Calculated properties

crystal & symmetry & functional & result \\
\hline
Zr$_{2}$Si$_{2}$AsTe & No. 129 & r²SCAN+rVV10 & net spin moment 0.00 Bohr magnetons per atom \\
chromium molybdenum fluoride CrMoF$_{6}$ & No. 148 & r²SCAN+U & net spin moment 0.00 Bohr magnetons per atom \\
K$_{2}$Al$_{2}$Sb$_{2}$O$_{7}$ & No. 164 & DFT-r2SCAN & CBM effective mass 0.72 mₑ \\
Li5Pt3Sb4 & P-43m & DFT-r2SCAN & spectral width of the hyperbolic region 0.00 eV; metric chroma (C*) 38; perceptual lightness L* 87; colour coordinate a* -5; yellowness (b*) 37; smallest principal plasma frequency ħω_p 3.99 eV \\